DFT-HSE06 run on Li3Ti3Ir3SnSi2 (Imm2) (remark: doubtful: it includes the strain energy of another functional's geometry) finished: alloy formation enthalpy from the F-43m parent compounds LiTiIrSn and LiTiIrSi = 13.96 meV/atom